Calculated properties

compound & space group & system & theory & result & experiment \\
\hline
rubidium potassium molybdenum fluoride Rb2KMoF6 & Fm-3m, No. 225 & - & r²SCAN+U & energy above the convex hull 12 meV/atom; D_calc 3.72 g/cm^3 & density 3.92 g/cm³ (elpasolite, powder) \\
HfCuSn intermetallic & P63mc, No. 186 & uniaxial strain ∥ [1-100]: -2% & PBEsol & lowest optical phonon frequency at Γ (imaginary shown as negative) 92.17 cm^-1 & - \\
Ca2NiPt3Sn4 intermetallic & P-4m2, No. 115 & - & r²SCAN & Fermi-level DOS including spin-orbit effects 0.45 per eV per atom & - \\
Ni5Cu intermetallic & P-6m2, No. 187 & - & r²SCAN & unit cell dimension a 2.459 Å; unit-cell edge length c 12.25 Å; D_calc 9.242 g/cm^3; ⟨dNN⟩ 2.456 Å & - \\